DFT results

Q: What does r²SCAN+rVV10 give for Na₃UCl₇ (P6₃mc)?
A: The E_form is -2.12 eV per atom.